Calculated properties

Y₂Cr₃O₁₂ (yttrium chromate(VI)) (C222), wavelength: 193 | HSE06 | index of refraction at λ = 193 nm (HSE06): 2.03 | double refraction at 193 nm calculated from HSE06 hybrid-functional bands: 0.264